Calculations on AsBiCaMg2 [P3m1, no. 156] with r2SCAN+rVV10 yield a distance to the next valence band of 0.00 eV.
With r²SCAN, we obtain for TlEuMo2O8 [Pbcn] a net moment of 0.5 μB per atom.
With r2SCAN+rVV10 shifted to the HSE06 gap, we obtain for SrIn2P2 [P63/mmc] a theoretical onset above band gap of 0.29 eV, an onset of direct absorption at 10 per μm of 2.70 eV, a direct absorption at 589 nm of 3.0 per μm and an efficiency of an ideal solar cell 0.5 μm thick by direct absorption of 24.3 %.
Calculations on CaMgC2O6 (10-14) with a BaCu2S2 (001) overlayer with r2SCAN+rVV10 with HSE06 band edges yield a valence offset (film less substrate) of 3.06 eV and a conduction offset (film less substrate) of -2.11 eV.
Calculations on Na3La2NpS6 [C2/m] with r2SCAN+rVV10 yield a net moment of 0.0 μB per atom.
Calculations on CsAgRuCl6 [C2] with r2SCAN+rVV10 yield a hole mass (along a) of 1.8 m_e and a hole mass (along c) of 30 m_e.
Calculations on MgHgSn2P4 [I-4] with HSE06 yield a volume of 25 Å³ per atom.
With r2SCAN+rVV10, we obtain for C28H18Br4CuF2N2O2 [C2, no. 5] an electron density of states mass of 15 m_e, an effective density of conduction states at 300 K of 1.5e+21 per cm³, a distance to the next conduction band of its spin of 0.93 eV, a distance to the conduction bottom of the other spin of 0.90 eV, a hole mass of 34 m_e and a hole density of states mass of 10 m_e.
Calculations on Y6Mg3Zn [P21/m] with r²SCAN yield a mean Bader charge (Y) of 0.77 e, a mean Bader charge (Mg) of -0.82 e and a mean Bader charge (Zn) of -2.16 e.
With PBEsol, we obtain for Nb2RuCu [Cmmm] a lowest optical phonon at the zone centre (negative if imaginary) of 105.9 cm⁻¹.
Calculations on F2H2MgRb2 [I4/mmm, no. 139] with r²SCAN yield an energy above hull of 21 meV/atom, a cohesive energy of 3.20 eV/atom and a density of 3.42 g/cm³.
Calculations on CaP4Sr2 [Fdd2, no. 43] (at 300 kelvin) with r2SCAN+rVV10 yield a frequency below which heat is carried (50%) of 43 cm-1 and a frequency below which heat is carried (90%) of 102 cm-1.